| formula | space group | method | result | experiment |
|---|---|---|---|---|
| Pb2TiGeO6 | P4mm | DFT (r2SCAN) | formation energy relative to the convex hull 51 meV/atom; E_coh per atom 5.17 eV/atom; D_calc 8.01 g cm⁻³; formation energy with SOC -1.980 eV/atom | - |
| CaZnBr4 | Cmcm, No. 63 | r2SCAN+rVV10 | formation energy relative to the convex hull 33 meV/atom; E_coh per atom 3.26 eV/atom; D_calc 3.87 g cm⁻³ | - |
| BaInIO6 | P312 | DFT (r2SCAN) | formation energy relative to the convex hull 0.0 meV/atom; E_coh per atom 4.05 eV/atom; D_calc 5.42 g cm⁻³; formation energy with SOC -1.513 eV/atom | - |
| BaIn2HfF8 | P2/m, No. 10 | DFT (r2SCAN) | formation energy relative to the convex hull 140 meV/atom; E_coh per atom 4.97 eV/atom; D_calc 5.12 g cm⁻³; formation energy with SOC -3.275 eV/atom | - |
| Rb2KZn2F7 | I4/mmm, No. 139 | DFT (r2SCAN) | formation energy relative to the convex hull 0.0 meV/atom; E_coh per atom 3.80 eV/atom; D_calc 4.32 g cm⁻³ | - |
| Li2AcRhH8 | P-3m1 | DFT (r2SCAN) | formation energy relative to the convex hull 0.0 meV/atom; E_coh per atom 3.11 eV/atom; D_calc 4.91 g cm⁻³; formation energy with SOC -0.539 eV/atom | - |
| Co2MnV3(PO4)6 | P1, No. 1 | r2SCAN+U | formation energy relative to the convex hull 28 meV/atom; D_calc 3.47 g cm⁻³ | - |
| K2IrBr4Cl2 | C2/m, No. 12 | r2SCAN+rVV10 | formation energy relative to the convex hull 2 meV/atom; E_coh per atom 3.22 eV/atom; D_calc 4.39 g cm⁻³; formation energy with SOC -1.232 eV/atom | - |
| NaTlLaCl5 | C2/c, No. 15 | r2SCAN+rVV10 | formation energy relative to the convex hull 125 meV/atom; E_coh per atom 3.95 eV/atom; D_calc 3.55 g cm⁻³; formation energy with SOC -2.140 eV/atom | - |
| K3NpO4(OH)2 | Pccn, No. 56 | DFT (r2SCAN) | formation energy relative to the convex hull 0.0 meV/atom; E_coh per atom 4.50 eV/atom; D_calc 4.18 g cm⁻³; formation energy with SOC -2.136 eV/atom | - |
| RbU2O6 | Imma, No. 74 | r2SCAN+U | formation energy relative to the convex hull 39 meV/atom; D_calc 6.22 g cm⁻³ | - |
| K3YSc2S6 | C2/m | DFT (r2SCAN) | formation energy relative to the convex hull 8 meV/atom; E_coh per atom 4.78 eV/atom; D_calc 2.82 g cm⁻³ | - |
| Rb2CdCr2O8·2H2O | P-1, No. 2 | DFT (r2SCAN) | formation energy relative to the convex hull 0.0 meV/atom; E_coh per atom 4.17 eV/atom; D_calc 3.48 g cm⁻³ | - |
| K3InW2O9 | P-3m1, No. 164 | DFT (r2SCAN) | formation energy relative to the convex hull 25 meV/atom; E_coh per atom 5.37 eV/atom; D_calc 6.40 g cm⁻³; formation energy with SOC -2.261 eV/atom | - |
| triclinic rubidium niobate | - | DFT (r2SCAN) | formation energy relative to the convex hull 0.0 meV/atom; E_coh per atom 5.87 eV/atom; D_calc 4.30 g cm⁻³ | - |
| Cs3Re2OCl10 | I4/mmm, No. 139 | r2SCAN+rVV10 | formation energy relative to the convex hull 45 meV/atom; E_coh per atom 3.76 eV/atom; D_calc 4.02 g cm⁻³; formation energy with SOC -1.612 eV/atom | - |
| C40H32N2O4 | P-1, No. 2 | r2SCAN+rVV10 | formation energy relative to the convex hull 249 meV/atom; E_coh per atom 5.21 eV/atom; D_calc 1.37 g cm⁻³ | - |
| C6H7K2NO9S | P-1 | r2SCAN+rVV10 | formation energy relative to the convex hull 279 meV/atom; E_coh per atom 4.63 eV/atom; D_calc 1.95 g cm⁻³ | - |
| CuV2S4 | F-43m | DFT (r2SCAN) | formation energy relative to the convex hull 13 meV/atom; E_coh per atom 4.58 eV/atom; D_calc 4.09 g cm⁻³ | CuV2S4 (spinel, Fd-3m): density = 4.12 g/cm³ (X-ray density) |
| CuNiSbSe3 | P2_12_12_1, No. 19 | DFT (r2SCAN) | formation energy relative to the convex hull 18 meV/atom; E_coh per atom 3.39 eV/atom; D_calc 6.19 g cm⁻³; formation energy with SOC -0.273 eV/atom | - |
| Na3ScU2N6 | C2/m | DFT (r2SCAN) | formation energy relative to the convex hull 0.0 meV/atom; E_coh per atom 5.20 eV/atom; D_calc 6.67 g cm⁻³; formation energy with SOC -1.324 eV/atom | - |
| scandium(III) selenide | R-3, No. 148 | DFT (r2SCAN) | formation energy relative to the convex hull 18 meV/atom; E_coh per atom 5.08 eV/atom; D_calc 4.40 g cm⁻³ | Sc2Se3 (Fddd): cohesive energy = 4.91 eV per atom (heats of formation); Sc2Se3 (Sc2S3 type, orthorhombic, Fddd): density = 4.55 g/cm³ (298 K) |
| Ba2SiSe4 | Ama2, No. 40 | r2SCAN+rVV10 | formation energy relative to the convex hull 56 meV/atom; E_coh per atom 4.53 eV/atom; D_calc 4.66 g cm⁻³ | Ba2SiSe4 (monoclinic, P21/m): density = 4.9 g/cm³ (calculated from X-ray cell) |
| In7AlAs8 | F-43m | r2SCAN+rVV10 | formation energy relative to the convex hull 8 meV/atom; E_coh per atom 3.31 eV/atom; D_calc 5.42 g cm⁻³ | - |